Calculated properties

crystal	space group	lab value	method	theoretical band gap E<sub>g</sub> [eV]
orthorhombic Al2 O3	Pnma, orthorhombic	Al2 O3 (α (sapphire), R-3c): band gap 8.8 eV	r2SCAN meta-GGA	4.2